{"formula": "Ba3Sn–a-SiO2 interface", "xc": "r2SCAN with HSE06 band edges", "remark": "a learned potential made the glass; doubtful", "p-SBH [eV]": 6.563}
{"formula": "a-Si0.6Mg0.4O1.6–4H-SiC interface", "xc": "r2SCAN with hybrid band edges", "remark": "a learned potential made the glass", "valence band offset (barrier for holes) [eV]": 2.792}
{"formula": "crystalline HfNbC2–a-Al2O3 interface, with 2 O/nm² at the interface", "xc": "r2SCAN with HSE06 band edges", "remark": "a learned potential made the glass; doubtful", "p-SBH [eV]": 2.68}
{"formula": "AlSb–a-Al2O3 interface", "xc": "r2SCAN with HSE06 band edges", "remark": "a learned potential made the glass; doubtful", "p-SBH [eV]": 4.79}
{"formula": "Ta3Hf–a-SiO2 interface", "xc": "r2SCAN with HSE06 band edges", "remark": "a learned potential made the glass; doubtful", "p-SBH [eV]": 5.379}
{"formula": "crystalline MoC on amorphous ZrO2", "xc": "r2SCAN with HSE06 band edges", "remark": "a learned potential made the glass; doubtful", "p-SBH [eV]": 4.00}
{"formula": "largely disordered NbTl on amorphous ZrO2", "xc": "r2SCAN with HSE06 band edges", "remark": "a learned potential made the glass; doubtful", "p-SBH [eV]": 3.958}
{"formula": "largely disordered Sc on amorphous HfO2 with 4.5 O/nm² between them", "xc": "r2SCAN with HSE06 band edges", "remark": "a learned potential made the glass; doubtful", "p-SBH [eV]": 4.565}
{"formula": "amorphous HfTiO4 on 4H-SiC", "xc": "r2SCAN with hybrid band edges", "remark": "a learned potential made the glass", "valence band offset (barrier for holes) [eV]": 2.00}
{"formula": "crystalline TaTc–a-Al2O3 interface", "xc": "r2SCAN with HSE06 band edges", "remark": "a learned potential made the glass; doubtful", "p-SBH [eV]": 4.005}
{"formula": "crystalline TiC on amorphous ZrO2 with 4.5 O/nm² between them", "xc": "r2SCAN with HSE06 band edges", "remark": "a learned potential made the glass; doubtful", "p-SBH [eV]": 4.411}
{"formula": "crystalline MoTi–a-Al2O3 interface", "xc": "r2SCAN with HSE06 band edges", "remark": "a learned potential made the glass; doubtful", "p-SBH [eV]": 4.123}